DFT results

Q: What does MS2 give for Hf2ZrPt3Al3 [Amm2]?
A: The cell volume V (Z = 2) is 310.1 Å³ and the volume per atom is 17.23 Å³.

Task: estimate the DFT (LDA) result for PbOS [P4/nmm].
Answer: cell volume (6 atoms) 99.51 Å³ and volume per atom 16.59 Å³

Task: estimate the DFT-PBEsol result for ZrMoIr₂Si₂ [Pmc2₁].
Answer: unit cell volume 178.2 Å³, number of formula units Z 2 and volume per atom 14.85 Å³

Task: estimate the DFT-HSE06 result for silica [P6₃22].
Answer: unit cell volume (Z = 4) 191.0 Å³

Task: estimate the DFT-r2SCAN result for Rh₃Pt [I4/mmm].
Answer: volume of the unit cell 112.8 Å³ and number of atoms in the cell 8

Task: estimate the MACE-MPA-0 (machine-learned potential) result for TiAgGa₂ [P4/mmm].
Answer: volume of the conventional unit cell 64.78 Å³ and number of formula units Z 1

Q: What does PET-OMat-S (machine-learned potential) give for strontium titanate [R3m]?
A: The unit-cell volume (hexagonal axes) is 185.4 Å³ and the number of formula units Z is 3.

Q: What does PBE+D3 give for sodium tetrachloroindate [C2/m]?
A: The conventional cell volume is 312.0 Å³ and the number of formula units Z is 2.

Task: estimate the DFT-r2SCAN result for NbMoN₂ [Pmm2].
Answer: unit cell volume 41.80 Å³ and number of formula units Z 1

Task: estimate the rev-vdW-DF2 result for rubidium triiodide [Fmmm].
Answer: unit-cell volume 1499 Å³ and number of formula units Z 8

Task: estimate the DFT-r2SCAN result for face-centered cubic barium.
Answer: conventional cell volume 268.5 Å³ and number of atoms in the cell 4

Q: What does PET-OMAD-S (machine-learned potential) give for Pb₂ZrSnO₆ [Pmm2]?
A: The volume of the conventional unit cell (Z = 1) is 140.8 Å³.

Task: estimate the DFT-PBEsol result for Hf2Ir [I4/mcm].
Answer: cell volume V 232.4 Å³ and number of formula units Z 4

Task: estimate the DFT-r2SCAN result for Tl₄Ca₃Mn₂S₇ [P3m1].
Answer: unit-cell volume (16 atoms) 418.1 Å³

Task: estimate the PET-MAD-S 1.6 (machine-learned potential) result for CsAuCuCl₃ [Ama2].
Answer: conventional cell volume 690.6 Å³ and number of atoms in the cell 24

Q: What does MACE-MPA-0 (machine-learned potential) give for VFe₃ [I4/mmm]?
A: The unit cell volume is 92.61 Å³ and the number of atoms in the cell is 8.

Task: estimate the DFT-r2SCAN result for Li₄InF₇ [F4̄3m].
Answer: cell volume V (Z = 4) 609.1 Å³

Q: What does r2SCAN+rVV10 give for Hf₃GeO₈ [Pmmm]?
A: The unit cell volume is 141.0 Å³ and the number of formula units Z is 1.

Task: estimate the DFT-r2SCAN result for silver tungstate [Pmn2₁].
Answer: cell volume V 215.5 Å³, number of formula units Z 2 and volume per atom 15.39 Å³

Q: What does DFT-r2SCAN give for SrLaC₃ [I2₁3]?
A: The volume of the unit cell (Z = 8) is 709.6 Å³.

Task: estimate the DFT-PBEsol result for Sc₂HfSe₄ [C2/m].
Answer: unit cell volume 299.7 Å³, number of formula units Z 2 and volume per atom 21.41 Å³

Q: What does DFT-r2SCAN give for Ti4Mn2N [Fd-3m]?
A: The volume of the unit cell is 1518 Å³ and the number of atoms in the cell is 112.

Task: estimate the r2SCAN+rVV10 result for Rb2AgBiF6 [Fm-3m].
Answer: unit cell volume 776.8 Å³ and number of formula units Z 4

Task: estimate the DFT-r2SCAN result for LaNiB3O7 [Cmme].
Answer: volume of the conventional unit cell 437.3 Å³ and number of formula units Z 4

Task: estimate the SOGGA11 result for Ca₆InGaO₂ [Fm3̄m].
Answer: unit cell volume 976.7 Å³, number of formula units Z 4 and volume per atom 24.42 Å³

Q: What does AM05 give for TiRh3 [Pm-3m]?
A: The conventional cell volume is 54.60 Å³ and the number of formula units Z is 1.

Q: What does DFT-r2SCAN give for spinel Sc₂MgSe₄?
A: The unit cell volume (56 atoms) is 1395 Å³.

Q: What does DFT-PBEsol give for La₃GaN [Pm3̄m]?
A: The cell volume (Z = 1) is 124.8 Å³.

Q: What does BLYP give for Ti₃Cu [Pm3̄m]?
A: The volume of the unit cell is 64.47 Å³ and the number of formula units Z is 1.

Task: estimate the PET-MAD-S 1.6+D3(BJ) (machine-learned potential) result for rutile hafnium oxide.
Answer: unit cell volume (6 atoms) 74.73 Å³

Task: estimate the r2SCAN+rVV10 result for HfZrBiSb [P3̄m1].
Answer: unit cell volume (Z = 2) 201.0 Å³

Task: estimate the DFT-r2SCAN result for Na₂CaCuF₇ [Cmmm].
Answer: conventional cell volume 280.7 Å³ and number of formula units Z 2